First-principles data

| Crystal | Space group | Theory | Remark | Result |
|---|---|---|---|---|
| TaNi2Te2 | Pnma, orthorhombic | a learned potential, quasi-harmonic to first order, at constant pressure, on a structure that the potential relaxed and DFT didn't | - | Cp at 300 K (MLIP) 119.0 J/(mol K) |
| glassy germanium-selenium (32 at.% Ge and 68 at.% Se) | - | r²SCAN+rVV10 | a learned potential made the glass | lattice vibrational entropy at 300 K 4.75 k_B per atom; zero-point energy 28.9 meV atom⁻¹ |